First-principles data

When BaLuCuS3 (space group Cmcm) is calculated with r²SCAN, the unit-cell volume is 538.4 Å³ and the number of formula units Z is 4.
When Pd8In2SnPbSb4 (space group Cmmm) is calculated with r²SCAN, the cell volume (Z = 2) is 662.2 Å³.
When Ca3Mn2CoRu3As6 (space group F222) is calculated with GGA-PBEsol, the unit cell volume (60 atoms) is 1025 Å³.
When KCr3Te3 (space group P63/m) is calculated with r²SCAN, the cell volume (Z = 2) is 384.7 Å³.